DFT results

We ran r²SCAN on PbAl2S4 [Cccm, orthorhombic] and found that its C_V,m at 50 K is 45.5 J/(mol K), its C_V,m at 100 K is 86.1 J/(mol K), its C_V,m at 200 K is 132.3 J/(mol K), its C_V,m at 298 K is 151.9 J/(mol K), its C_V,m at 600 K is 168.0 J/(mol K) and its C_V,m at 1000 K is 172.2 J/(mol K).

When Y12MgCo5 [Immm] is calculated with r²SCAN, the E_above_hull is 7 meV/atom, the cohesive energy is 4.23 eV/atom, the electronic density of states at the Fermi level N(E_F) is 0.76 per eV per atom, the unrenormalized Sommerfeld coefficient γ_0 is 32.4 mJ/(mol K²) and the crystal density is 5.05 g/cm^3.

We ran PBEsol+DMFT on NbRhCo4 [F-43m, cubic] and found that its γ_el is 72.30 mJ/(mol K²).

We ran r²SCAN on Ru2ZrIn [P4/mmm, tetragonal] and found that its E_above_hull is 17 meV/atom, its cohesive energy is 5.63 eV/atom, its electronic density of states at the Fermi level N(E_F) is 0.55 per eV per atom, its unrenormalized Sommerfeld coefficient γ_0 is 5.16 mJ/(mol K²) and its crystal density is 10.16 g/cm^3.

We ran PBEsol+DMFT on a (010) slab of Li2NiO3 [C2/m, monoclinic] (thickness t = 12.6 Å) and found that its γ_el is 17.286 mJ/(mol K²).

We ran r²SCAN on Hf2NiAu3Al2 [P3m1] and found that its E_above_hull is 60 meV/atom, its cohesive energy is 4.92 eV/atom, its electronic density of states at the Fermi level N(E_F) is 0.40 per eV per atom, its unrenormalized Sommerfeld coefficient γ_0 is 7.60 mJ/(mol K²), its crystal density is 12.8 g/cm^3 and its formation enthalpy with spin-orbit coupling is -0.603 eV/atom.

When CaLaCuIn [F-43m] is calculated with r²SCAN, the E_above_hull is 113 meV/atom, the cohesive energy is 3.41 eV/atom, the electronic density of states at the Fermi level N(E_F) is 0.72 per eV per atom, the unrenormalized Sommerfeld coefficient γ_0 is 6.80 mJ/(mol K²) and the crystal density is 5.51 g/cm^3.

We ran r2SCAN+rVV10 on InGaSb2 [I-42d] and found that its vibrational entropy at 50 K is 28.4 J/(mol K), its vibrational entropy at 100 K is 68.0 J/(mol K), its vibrational entropy at 200 K is 125.6 J/(mol K), its vibrational entropy at 298 K is 163.2 J/(mol K), its vibrational entropy at 600 K is 231.2 J/(mol K) and its vibrational entropy at 1000 K is 282.0 J/(mol K).

When NiCo3Se4 [P-43m, cubic] is calculated with r²SCAN, the E_above_hull is 73 meV/atom, the cohesive energy is 3.86 eV/atom, the electronic density of states at the Fermi level N(E_F) is 0.33 per eV per atom, the unrenormalized Sommerfeld coefficient γ_0 is 6.16 mJ/(mol K²) and the crystal density is 5.77 g/cm^3.

When W2Au3P5 [Pmn21, orthorhombic] is calculated with PET-MAD, harmonic, at constant volume, on a structure that the potential relaxed and DFT didn't, the lattice specific heat C_v at 298 K (harmonic phonons, ML potential) is 222 J/(mol K).

When Mg2Cu2SnSb [P-4m2, tetragonal] is calculated with PET-OMAD-S (machine-learned potential), the mean linear expansion coefficient α at 300 K is 17.61 ×10⁻⁶ K⁻¹, the Grüneisen constant γ at 300 K is 1.808, the isobaric heat capacity at 300 K is 145.86 J/(mol K) and the entropy at 298.15 K is 205.08 J/(mol K).

When Co2Pt2IrAl [P4mm] is calculated with PBEsol+DMFT, the γ_el is 108.54 mJ/(mol K²).

We ran r²SCAN on CrFe2Ni [I-4m2, tetragonal] and found that its E_above_hull is 141 meV/atom, its cohesive energy is 4.29 eV/atom, its electronic density of states at the Fermi level N(E_F) is 0.66 per eV per atom, its unrenormalized Sommerfeld coefficient γ_0 is 6.20 mJ/(mol K²) and its crystal density is 7.89 g/cm^3.

When TlErS2 [R-3m, rhombohedral] is calculated with r2SCAN+rVV10, the vibrational entropy at 50 K is 31.6 J/(mol K), the vibrational entropy at 100 K is 68.4 J/(mol K), the vibrational entropy at 200 K is 123.6 J/(mol K), the vibrational entropy at 298 K is 160.0 J/(mol K), the vibrational entropy at 600 K is 227.6 J/(mol K) and the vibrational entropy at 1000 K is 278.4 J/(mol K).

When tantalum niobium zirconium gallium oxide glass (Ta0.59Nb0.22Zr0.1Ga0.09O2.36) is calculated with r2SCAN+rVV10 (remark: a learned potential made the glass), the phonon contribution to the entropy at 300 K is 2.42 k_B per atom and the ZPE is 71.4 meV/atom.

We ran r2SCAN+U on AgNiF3 [R-3c, rhombohedral] and found that its vibrational entropy at 50 K is 18.5 J/(mol K), its vibrational entropy at 100 K is 51.0 J/(mol K), its vibrational entropy at 200 K is 108.0 J/(mol K), its vibrational entropy at 298 K is 150.0 J/(mol K), its vibrational entropy at 600 K is 231.5 J/(mol K) and its vibrational entropy at 1000 K is 294.0 J/(mol K).

When MgHgO2 [R-3m, rhombohedral] is calculated with PBEsol, the isobaric heat capacity at 300 K is 81.08 J/(mol K), the entropy at 298.15 K is 92.72 J/(mol K), the zero-frequency electronic refractive index (directional average) is 2.324 and the double refraction (n_e − n_o) is 0.318.

When TiTa3W4 [Immm, orthorhombic] is calculated with r²SCAN, the E_above_hull is 66 meV/atom, the cohesive energy is 7.59 eV/atom, the electronic density of states at the Fermi level N(E_F) is 0.92 per eV per atom, the unrenormalized Sommerfeld coefficient γ_0 is 17.28 mJ/(mol K²), the crystal density is 16.55 g/cm^3 and the formation enthalpy with spin-orbit coupling is -0.030 eV/atom.

We ran r²SCAN on VRhPdAu [P4mm, tetragonal] and found that its E_above_hull is 48 meV/atom, its cohesive energy is 4.65 eV/atom, its electronic density of states at the Fermi level N(E_F) is 0.67 per eV per atom, its unrenormalized Sommerfeld coefficient γ_0 is 6.32 mJ/(mol K²), its crystal density is 12.67 g/cm^3 and its formation enthalpy with spin-orbit coupling is -0.246 eV/atom.

We ran r²SCAN on Zr4Co2In3Ga2 [P2/m] and found that its E_above_hull is 47 meV/atom, its cohesive energy is 4.54 eV/atom, its electronic density of states at the Fermi level N(E_F) is 0.37 per eV per atom, its unrenormalized Sommerfeld coefficient γ_0 is 9.7 mJ/(mol K²) and its crystal density is 7.64 g/cm^3.

We ran r²SCAN on SrPdAuGa2 [I-4m2, tetragonal] and found that its E_above_hull is 41 meV/atom, its cohesive energy is 3.67 eV/atom, its electronic density of states at the Fermi level N(E_F) is 0.40 per eV per atom, its unrenormalized Sommerfeld coefficient γ_0 is 4.70 mJ/(mol K²), its crystal density is 8.45 g/cm^3 and its formation enthalpy with spin-orbit coupling is -0.679 eV/atom.

We ran r²SCAN on SrAu4Al8Si [I4/mmm] and found that its E_above_hull is 0.0 meV/atom, its cohesive energy is 4.03 eV/atom, its electronic density of states at the Fermi level N(E_F) is 0.22 per eV per atom, its unrenormalized Sommerfeld coefficient γ_0 is 7.3 mJ/(mol K²), its crystal density is 7.05 g/cm^3 and its formation enthalpy with spin-orbit coupling is -0.577 eV/atom.

We ran r²SCAN on Ti4RuZn3 [P4/mmm, tetragonal] and found that its E_above_hull is 35 meV/atom, its cohesive energy is 4.05 eV/atom, its electronic density of states at the Fermi level N(E_F) is 0.33 per eV per atom, its unrenormalized Sommerfeld coefficient γ_0 is 6.16 mJ/(mol K²) and its crystal density is 6.75 g/cm^3.

When Ti3HfCN3 [P4/mmm, tetragonal] is calculated with PBEsol+DMFT, the γ_el is 8.456 mJ/(mol K²).

When Li4CrHf3S8 [R-3m] is calculated with r²SCAN, the E_above_hull is 51 meV/atom, the cohesive energy is 4.87 eV/atom, the electronic density of states at the Fermi level N(E_F) is 0.36 per eV per atom, the unrenormalized Sommerfeld coefficient γ_0 is 13.4 mJ/(mol K²), the crystal density is 5.23 g/cm^3 and the formation enthalpy with spin-orbit coupling is -1.589 eV/atom.

When Au4AlGe [C2/c, monoclinic] is calculated with r²SCAN, the E_above_hull is 129 meV/atom, the cohesive energy is 3.57 eV/atom, the electronic density of states at the Fermi level N(E_F) is 0.33 per eV per atom, the unrenormalized Sommerfeld coefficient γ_0 is 4.68 mJ/(mol K²), the crystal density is 13.63 g/cm^3 and the formation enthalpy with spin-orbit coupling is -0.051 eV/atom.

We ran r²SCAN on Ba3Pt2Zn9 [Immm] and found that its E_above_hull is 98 meV/atom, its cohesive energy is 2.55 eV/atom, its electronic density of states at the Fermi level N(E_F) is 0.51 per eV per atom, its unrenormalized Sommerfeld coefficient γ_0 is 16.8 mJ/(mol K²), its crystal density is 7.36 g/cm^3 and its formation enthalpy with spin-orbit coupling is -0.349 eV/atom.

We ran r2SCAN+rVV10 on Pr2BC [C2/m] and found that its C_V,m at 50 K is 25.6 J/(mol K), its C_V,m at 100 K is 45.6 J/(mol K), its C_V,m at 200 K is 68.0 J/(mol K), its C_V,m at 298 K is 79.6 J/(mol K), its C_V,m at 600 K is 92.4 J/(mol K) and its C_V,m at 1000 K is 96.8 J/(mol K).

We ran r²SCAN on Hf2ZrNi4P4 [Pm, monoclinic] and found that its E_above_hull is 82 meV/atom, its cohesive energy is 5.63 eV/atom, its electronic density of states at the Fermi level N(E_F) is 0.18 per eV per atom, its unrenormalized Sommerfeld coefficient γ_0 is 4.6 mJ/(mol K²), its crystal density is 8.39 g/cm^3 and its formation enthalpy with spin-orbit coupling is -1.033 eV/atom.

When BaGaAsO [P63mc] is calculated with r²SCAN, the C_V,m at 50 K is 30.0 J/(mol K), the C_V,m at 100 K is 58.4 J/(mol K), the C_V,m at 200 K is 82.0 J/(mol K), the C_V,m at 298 K is 90.0 J/(mol K), the C_V,m at 600 K is 97.2 J/(mol K) and the C_V,m at 1000 K is 98.8 J/(mol K).

We ran r²SCAN on Sr2Zn7Si [P-4m2] and found that its E_above_hull is 83 meV/atom, its cohesive energy is 2.10 eV/atom, its electronic density of states at the Fermi level N(E_F) is 0.43 per eV per atom, its unrenormalized Sommerfeld coefficient γ_0 is 10.2 mJ/(mol K²) and its crystal density is 5.58 g/cm^3.

We ran r²SCAN on Mg2ZnSi2 [P-1, triclinic] and found that its E_above_hull is 111 meV/atom, its cohesive energy is 2.88 eV/atom, its electronic density of states at the Fermi level N(E_F) is 0.18 per eV per atom, its unrenormalized Sommerfeld coefficient γ_0 is 2.05 mJ/(mol K²) and its crystal density is 3.17 g/cm^3.